Calculations on Hf2NbCN2 (space group Imm2) with PBEsol yield a lowest optical phonon frequency at Γ (imaginary shown as negative) of 132.6 cm^-1, an electron-phonon interaction constant lambda of 0.815 and an electron MFP at 300 K of 3.684 nm.
With r2SCAN+U, we obtain for VMoO5F (space group P-1) a calculated E_g of 1.9 eV.
Calculations on CsFeSiO4 (space group Pna21) with r²SCAN yield a max. atomic moment of 3.70 μB, a spontaneous magnetization of 0.00 T and an energy gain of the FM state over the most stable alternative spin configuration of -21 meV per magnetic atom.
With HSE06, we obtain for LaGa(PO4)2 (space group P-3, #147) a high-frequency dielectric constant ε_∞ of 3.08, a refractive index n of 1.75, a double refraction of 0.005, a below-gap reflectance of 0.075 and an electronic polarisability of 13.9 Å³ per formula unit.
With Boltzmann equation in r2SCAN, we obtain for hafnium germanate (space group I41/amd, #141) (temperature: 300) a lattice thermal conductivity (κ_xx + κ_yy + κ_zz)/3 at 300 K (r2SCAN, BTE) of 12.95 W m-1 K-1, a lowest principal lattice thermal conductivity at 300 K from the phonon Boltzmann equation with r2SCAN force constants of 12.25 W m-1 K-1, a ratio of largest to smallest principal lattice thermal conductivity at 300 K from the phonon Boltzmann equation at the r²SCAN level of 1.17, an average phonon broadening relative to mode frequency at 300 K from the BTE with the r2SCAN functional of 1.37 % and a wave-like tunneling fraction of the lattice thermal conductivity at 300 K from the Boltzmann transport equation with r2SCAN of 2.86 %.
With r2SCAN+rVV10, we obtain for hexagonal ZnO (0001)A on a trigonal SnS2 (0001) substrate a work of interfacial separation of 0.534 J/m2, a d_min (film–substrate) of 1.59 Å and an interface dipole Δ of -0.665 eV.
With r²SCAN, we obtain for AgIn3As2Te2 (space group P-4m2) (+2.25% shear strain between [001] and [100]) (remark: doubtful: the gap is so narrow that the bands may be crossed or inverted) a calculated E_g^dir of 0.038 eV.
With a calculation of effective masses (r2SCAN on HSE06's structure, without spin-orbit coupling), we obtain for rutile hafnia a splitting between the top two valence bands at the VBM of 0.40 eV.
With r2SCAN+rVV10, we obtain for Na14Mg2Te9 (space group P-3, #147) an average volume per atom of 33 Å³ per atom.
Calculations on TlAuBr2Cl2 (space group C2/c, #15) with r2SCAN+rVV10 yield an energy spacing of the two uppermost valence bands of 0.00 eV.
With r²SCAN, we obtain for Zn4OS3 (space group P-43m) (remark: signs depend on the cell's orientation) a SHG coefficient d14 of 0.93 pm/V.
Calculations on a GaSe/PtTe2 van der Waals heterostructure with HSE06 with r2SCAN's spin-orbit shift yield a calculated band gap of PtTe2 of 0.646 eV and a calculated band gap of GaSe of 2.98 eV.
With r2SCAN + SOC, we obtain for holes in the valence band of γ-gallium selenide (space group R3m, #160) a Seebeck coefficient S at T = 600 K and doping concentration 1e+18 cm⁻³ of 525 uV/K, a Seebeck coefficient S at T = 600 K and doping concentration 1e+19 cm⁻³ of 328 uV/K, a Seebeck coefficient S at T = 600 K and doping concentration 1e+20 cm⁻³ of 149 uV/K and a Seebeck coefficient S at T = 600 K and doping concentration 1e+21 cm⁻³ of 41 uV/K.
Calculations on antifluorite magnesium germanide with r²SCAN yield an explicit (electron-phonon) part of the temperature derivative of the energy gap at 300 K of -0.17 meV/K, an explicit (electron-phonon) part of the zero-point shift of E_g of -38 meV and a phonon-induced band gap shift at 300 K (fixed lattice, including zero-point motion) of -71 meV.
With r2SCAN+rVV10, we obtain for ScGa2As2Te2 (space group P-3m1, #164) a magnetic moment per atom of 0.0 μB per atom.
With HSE06, we obtain for Fe on Si's site in amorphous Si3N4 (remark: this method missed its lab check in oxides; a learned potential made the glass; only 3 of 6 sites gave a value) a standard deviation over sites of the vertical charge transition level above the VBM, charge 0 to -1 of 0.12 eV.